DFT results

TiSnSe4 (titanium tin selenide) [No. 74] by PBE → unit-cell volume 621.5 Å³, number of formula units Z 4